Computed values

[DFT (r2SCAN)] Ca2GaSi (P2_1/m): elastic constant (C44) = 44.3 GPa, elastic constant (C55) = 29.9 GPa, elastic constant (C66) = 40.5 GPa, elastic constant (C15) = -3.0 GPa, elastic constant (C25) = -0.2 GPa, elastic constant (C35) = 1.1 GPa
[DFT-PBEsol] zinc-blende BP (F-43m), (110) surface, 19.2 Å film: surface ionization energy = 5.5 eV
[DFT (r2SCAN)] In2Ga3BN6 (Pmm2): lowest optical phonon at the zone centre (negative if imaginary) = -306.4 cm⁻¹
[hybrid DFT (HSE06)] CuHgGeF6 (C2): sizes of the largest moments within atomic spheres (Cu) = 0.62 μB
[r2SCAN with HSE06 band edges] K4Er3ScO8 (R-3m), Er on Sc's site, in the growth that favours it most (remark: Its formation energy is below zero at every Fermi level, so either the crystal takes up this defect in bulk, or a competing phase that would limit it isn't listed): formation energy with Fermi level in mid gap = -0.12 eV
[DFT (r2SCAN)] BaNb2O6 (Pbam), at 300 K: lattice thermal conductivity (a) = 2.3 W/(m K), lattice thermal conductivity (b) = 1.8 W/(m K), lattice thermal conductivity (c) = 6.8 W/(m K)
[DFT (LDA)] In5GaP6 (P31m): electron effective mass = 0.05 m_e
[DFT-PBEsol] ilmenite MgSnO3: lowest optical phonon at the zone centre (negative if imaginary) = 152.9 cm⁻¹
[r2SCAN+rVV10 with HSE06 band edges] P63mc CdSe(11-20) on Pca21 ZrO2(100): valence offset (film less substrate) = 2.21 eV, conduction offset (film less substrate) = -1.83 eV
[hybrid DFT (HSE06)] amorphous Y0.4O0.6, Ta_Y, mean over sites (remark: this method failed its lab check; a learned potential made the glass): transition level above valence band (+2/+1) = 4.28 eV, transition level below conduction band (+2/+1) = 0.90 eV, transition level above valence band (+1/0) = 4.22 eV, transition level below conduction band (+1/0) = 0.96 eV, transition level above valence band (0/-1) = 4.59 eV
[DFT (r2SCAN)] SrYB12 (P4/mmm): resistivity times mean free path along worst axis = 41.8 ×10⁻¹⁶ Ω m²
[r2SCAN with HSE06 band edges] cerussite (PbCO3) (Pnma), Cl on O's site, site 4c at 0.1 0.25 0.59, in the growth that favours it most: formation energy with Fermi level in mid gap = 1.88 eV
[DFT (r2SCAN)] Sr2ScSbO6 (P2_1/c), (10-1) slab, top layer O, then O and O, from the bulk band edges: surface electron affinity = 2.1 eV
[r2SCAN+U] CaCoOsO6 (P312): electron density of states mass = 11 m_e, effective density of conduction states at 300 K = 9.1e+20 per cm³, distance to the next conduction band of its spin = 0.05 eV, hole mass = 9.8 m_e, hole density of states mass = 8.8 m_e, effective density of valence states at 300 K = 6.6e+20 per cm³
[r2SCAN with HSE06 band edges] orthorhombic AgGaS2, V_Ga (remark: further charges may be stable): zero phonon line (hole capture at charge 0) = 1.19 eV, relaxation energy (hole capture at charge 0) = 0.82 eV
[r2SCAN+rVV10 shifted to the HSE06 gap] KTlPaBr6 (P-31c): refractive index at long wavelengths = 1.75, electronic permittivity = 3.07, refractive index at 589 nm = 1.79, birefringence at long wavelengths = 0.023, birefringence at 589 nm = 0.024, Abbe number = 34
[DFT (r2SCAN)] Mg2Ru5GaB2 (Pmc2_1): log moment slope with log volume = 6.58, hydrostatic bulk modulus = 196 GPa
[r2SCAN+rVV10] Sr3AsO (Cmcm): layer strain when freed = -0.2 %, layer spacing in the crystal = 12.07 Å, shortest contact between layers = 4.37 Å
[DFT (r2SCAN)] V2RhPd2 (I4/mmm): theoretical band gap = 0.0 eV
[DFT (r2SCAN)] Li2NpPuF8 (I-4): nearest neighbours (Li–F) = 1.90 Å, nearest neighbours (Pu–F) = 2.37 Å, nearest neighbours (Np–F) = 2.38 Å
[DFT (r2SCAN)] Sr2ScPd3Sb4 (P-4m2): field gradient Vzz (Sr) = 1.98 ×10²¹ V/m², field gradient's asymmetry (Sr) = 0.35, quadrupole coupling size (Sr) = 14.6 MHz, highest NQR line (Sr) = 2.40 MHz, field gradient Vzz (Sc) = 0.37 ×10²¹ V/m², field gradient's asymmetry (Sc) = 0.00
[DFT (r2SCAN)] Hf3Ti (Pmm2): interband ε2 (0.5 eV) = 18, interband ε2 (0.75 eV) = 39, interband ε2 (1 eV) = 40, interband ε2 (1.25 eV) = 32, interband ε2 (1.5 eV) = 28, interband ε2 (2 eV) = 29
[r2SCAN + spin-orbit coupling] β-GaSe (P63/mmc): undoped carriers of each sign (900 K) = 8e+15 per cm³
[DFT (r2SCAN)] Y2RhSn (P21/m): states at Fermi level with spin-orbit coupling = 0.42 per eV per atom